Calculated properties

Crystal & Space group & Theory & Remark & ω$_{max}$(Γ) [cm-1] \\
\hline
AlGaN$_{3}$Sc & P3m1 & DFT-LDA & without LO-TO splitting & 729 \\
anti-NiAs-type NNb & - & DFT (PBEsol) & without LO-TO splitting & 661 \\